## D0a TaNi3(010)/cubic CdS(110)
r²SCAN+rVV10 with HSE06 band edges results
remark: this method failed a lab check: a barrier's change between two metals on one substrate
electron barrier: 0.00 eV
hole barrier: 2.11 eV

## interface between W2B and CdSe(0001)
r²SCAN with HSE06 band edges results
remark: this method failed its lab check
electron barrier: -0.46 eV
hole barrier: 1.88 eV

## interface between Sn4As3 and AlN(0001)
r²SCAN with HSE06 band edges results
remark: this method failed its lab check
electron barrier: 2.15 eV
hole barrier: 3.46 eV

## B2 TiRe(110)/perovskite SrBiO3(10-1)
r²SCAN+rVV10 with HSE06 band edges results
remark: this method failed a lab check: a barrier's change between two metals on one substrate
electron barrier: -0.21 eV
hole barrier: 1.30 eV

## 1L WSi2N4 contacted by Pt3Sn(111)
r²SCAN+rVV10 with HSE06 band edges results
remark: this method failed a lab check: a barrier's change between two contacts, against spectra
electron barrier: 1.322 eV
hole barrier: 1.372 eV

## tetragonal TiAl3(001)/orthorhombic SrBi2Ta2O9(100)
r²SCAN+rVV10 with HSE06 band edges results
remark: this method failed a lab check: a barrier's change between two metals on one substrate
electron barrier: 0.676 eV
hole barrier: 3.06 eV

## interface between Sc3Si5 and GaP(110)
r²SCAN with HSE06 band edges results
remark: this method failed a lab check: a barrier's change between two contacts on one III–V crystal; this method failed a lab check: a barrier's change between two nitrides or other such compounds on Si or Ge
electron barrier: 0.98 eV
hole barrier: 1.25 eV

## cubic LaNi2(111)/rhombohedral Fe2O3(0001)
r²SCAN+rVV10 with HSE06 band edges results
remark: this method failed a lab check: a barrier's change between two metals on one substrate
electron barrier: 0.964 eV
hole barrier: 2.48 eV

## interface between ScNiGa2 and AlP(001)
r²SCAN with HSE06 band edges results
remark: this method failed its lab check
electron barrier: 0.49 eV
hole barrier: 1.77 eV

## interface between Ru2Si and CdS(10-10)
r²SCAN with HSE06 band edges results
remark: this method failed a lab check: a barrier's change between two contacts on one III–V crystal; this method failed a lab check: a barrier's change between two nitrides or other such compounds on Si or Ge
electron barrier: 0.10 eV
hole barrier: 2.06 eV

## Pnma NiGe(101) on I4/mmm Ca4P2O(001), fit 2
r²SCAN+rVV10 with HSE06 band edges results
remark: this method failed a lab check: a barrier's change between two metals on one substrate
electron barrier: 0.607 eV
hole barrier: 1.43 eV

## tetragonal MoSi2(001)/cubic Bi4Si3O12(100)
r²SCAN+rVV10 with HSE06 band edges results
remark: this method failed a lab check: a barrier's change between two metals on one substrate
electron barrier: 2.42 eV
hole barrier: 2.41 eV